Task: estimate the r²SCAN+rVV10 result for Sn-119 Moessbauer spectrometry of SnInCsBr4 (I4mm, no. 107).
Answer: isomer shift against CaSnO3 or SnO2 (Sn) 3.95 mm/s, quadrupole splitting (Sn) 0.17 mm/s, field gradient Vzz (Sn) -2.01 ×10²¹ V/m² and field gradient's asymmetry (Sn) 0.00

Q: What does r2SCAN meta-GGA give for Sn-119 Moessbauer spectrometry of SnRh4FeMg2 (P4/mmm, no. 123)?
A: The isomer shift against CaSnO3 or SnO2 (Sn) is 1.27 mm/s, the quadrupole splitting (Sn) is -0.08 mm/s, the field gradient Vzz (Sn) is 0.92 ×10²¹ V/m² and the field gradient's asymmetry (Sn) is 0.00.

Q: What does r2SCAN meta-GGA give for Sn-119 Moessbauer spectrometry of SnAu3Pd4 (I4/mmm, no. 139)?
A: The isomer shift against CaSnO3 or SnO2 (Sn) is 1.59 mm/s, the quadrupole splitting (Sn) is 0.57 mm/s, the field gradient Vzz (Sn) is -6.85 ×10²¹ V/m² and the field gradient's asymmetry (Sn) is 0.00.

Q: What does r2SCAN meta-GGA give for the 119Sn Mössbauer spectrum of AgScSnSeS2 (Cmcm)?
A: The isomer shift against CaSnO3 or SnO2 (Sn) is 3.13 mm/s, the quadrupole splitting (Sn) is -1.40 mm/s, the field gradient Vzz (Sn) is 14.9 ×10²¹ V/m² and the field gradient's asymmetry (Sn) is 0.93.

Task: estimate the r²SCAN+rVV10 result for Sn-119 Moessbauer spectrometry of SnCs3Cl7 (P4/mbm, no. 127).
Answer: isomer shift against CaSnO3 or SnO2 (Sn) 0.65 mm/s, quadrupole splitting (Sn) 0.23 mm/s, field gradient Vzz (Sn) -2.68 ×10²¹ V/m² and field gradient's asymmetry (Sn) 0.37

Q: What does r2SCAN meta-GGA give for Sn-119 Moessbauer spectrometry of SnPd4Sr2As3 (P-4m2, no. 115)?
A: The isomer shift against CaSnO3 or SnO2 (Sn) is 2.10 mm/s, the quadrupole splitting (Sn) is 1.63 mm/s, the field gradient Vzz (Sn) is -19.7 ×10²¹ V/m² and the field gradient's asymmetry (Sn) is 0.00.

Task: estimate the r2SCAN meta-GGA result for Sn-119 Moessbauer spectrometry of SnLa3 (Pm-3m, no. 221).
Answer: isomer shift against CaSnO3 or SnO2 (Sn) 1.77 mm/s and quadrupole splitting (Sn) 0.00 mm/s

Q: What does r²SCAN+rVV10 give for Sn-119 Moessbauer spectrometry of SnLaBa2Se5 (Cmc21, no. 36)?
A: The isomer shift against CaSnO3 or SnO2 (Sn) is 2.59 mm/s, the quadrupole splitting (Sn) is -1.35 mm/s, the field gradient Vzz (Sn) is 14.4 ×10²¹ V/m² and the field gradient's asymmetry (Sn) is 0.92.

Task: estimate the r²SCAN+rVV10 result for the 119Sn Mössbauer spectrum of Ga4SnTe7 (Pc).
Answer: isomer shift against CaSnO3 or SnO2 (Sn) 3.36 mm/s, quadrupole splitting (Sn) 0.93 mm/s, field gradient Vzz (Sn) -10.6 ×10²¹ V/m² and field gradient's asymmetry (Sn) 0.59

Task: estimate the r2SCAN meta-GGA result for Sn-119 Moessbauer spectrometry of SnFe2MnC (C2/m, no. 12).
Answer: isomer shift against CaSnO3 or SnO2 (Sn) 1.61 mm/s, quadrupole splitting (Sn) -0.54 mm/s, field gradient Vzz (Sn) 6.29 ×10²¹ V/m² and field gradient's asymmetry (Sn) 0.52

Task: estimate the r²SCAN+rVV10 result for Sn-119 Moessbauer spectrometry of SnFrBr3 (Pm-3m, no. 221).
Answer: isomer shift against CaSnO3 or SnO2 (Sn) 4.00 mm/s and quadrupole splitting (Sn) 0.00 mm/s